orthorhombic BaSeCl (Immm, no. 71) was studied in r2SCAN (remark: doubtful), where its hole mass (harmonic mean over directions) equals 1.630 m_e. Sr3Ca3SiS8 (R-3m) was studied in PBEsol, where its hole mass (harmonic mean over directions) equals 0.580 m_e, its shear modulus (Hill average) equals 34.13 GPa, its Young's modulus (Hill average) equals 84.54 GPa, its elastic constant C11 equals 94.47 GPa and its elastic constant C12 equals 29.69 GPa. orthorhombic SrInAgSe3 (Cmcm, no. 63) was studied in r2SCAN, where its hole mass (harmonic mean over directions) equals 0.695 m_e. monoclinic Cs4Ca2TeS3 (Cm, no. 8) was studied in HSE12, where its hole mass (harmonic mean over directions) equals 1.355 m_e, its highest zone-centre vibration of the computed cell equals 297.5 cm⁻¹ and its energy of mixing from Cs2CaTe2 and Cs2CaS2 in the Ibam structure equals 4.949 meV/atom. InGa6P7 (I-4m2) was studied in r2SCAN, where its hole mass (harmonic mean over directions) equals 0.248 m_e. Within r2SCAN, rhombohedral LuOH (R-3m, no. 166) is found to have a hole mass (harmonic mean over directions) of 0.818 m_e, a shear modulus (Hill average) of 60.66 GPa, a Young's modulus (Hill average) of 157.9 GPa, an elastic constant C11 of 231.1 GPa and an elastic constant C12 of 104.3 GPa. monoclinic ScBi3Se4Te2 (Cm, no. 8) was studied in rVV10, where its hole mass (harmonic mean over directions) equals 0.437 m_e. trigonal AgAuAl2O4 (P-3m1, no. 164) (2:2 superlattice) was studied in PBEsol, where its hole mass (harmonic mean over directions) equals 1.056 m_e, its shear modulus (Hill average) equals 68.14 GPa, its Young's modulus (Hill average) equals 181.7 GPa and its Poisson's ratio (Hill average) equals 0.333.